HSE06 gives a random mixed crystal of Zr(Se0.924O0.076)2 (space group P-3m1) a computed fundamental gap including spin–orbit effects of 1.03 eV, a computed min. direct E_g (sampled k-points) of 2.11 eV, a computed band gap bowing parameter of 3.11 eV and a band gap bowing with SOC of 3.26 eV. r²SCAN predicts that Pd6AuSn (space group C2/m) has a computed fundamental gap including spin–orbit effects of 0.00 eV. Experiment gives CuInTe2 (I-42d) a band gap of 0.98 eV (chalcopyrite). HSE06 predicts that CuInTe2 (copper indium telluride) (space group I-42d) has a computed spin-orbit-corrected bandgap E_g of 0.84 eV. r²SCAN gives Li2ZrSnSe4 (lithium zirconium tin selenide) (space group P2/m) a computed fundamental gap including spin–orbit effects of 0.00 eV.